First-principles data

[GGA-PBEsol] NbV3C4 in Pmmm, #47 (remark: without LO-TO splitting): highest optical phonon frequency at Γ = 730 cm⁻¹
[GGA-PBEsol] PbGeSeTe in R3m, #160: hole effective mass (harmonic mean over directions) = 0.118 m_0, G_Hill = 27.20 GPa, VRH Young's modulus = 67.49 GPa, elastic tensor component C11 = 89.34 GPa, elastic tensor component C12 = 21.76 GPa
[HSE] PbZrO3 in Amm2, #38, +0.75% [001] uniaxial strain: conduction-band effective mass = 0.35 m_0
[r²SCAN] monoclinic ZnP2: Zn phonon band center = 157 cm⁻¹, P phonon band center = 321 cm⁻¹
[PET-OMAD-S (machine-learned potential)] Ta15Ru in Pm-3m, #221, 5 GPa: V/N = 16.9 Å^3/atom
[r²SCAN+rVV10 with HSE06 band edges] F-43m BeSe(100) on Cmc21 HfGeTe4(010): barrier height for holes going from BeSe to HfGeTe4 = -0.490 eV, barrier height for electrons going from HfGeTe4 to BeSe = 2.19 eV
[r²SCAN] alpha-Cu2P2O7: frequency of the highest phonon mode = 1248 cm⁻¹, highest long-wavelength LO phonon frequency ω_LO = 1248 cm⁻¹, phonon band center = 484 cm⁻¹, Debye temperature from the mean lattice vibrational frequency = 929 K, maximum phonon gap = 193 cm⁻¹, E_ZPE = 90.1 meV per atom
[HSE] AcRuCoO6 in P312: computed energy gap = 0.00 eV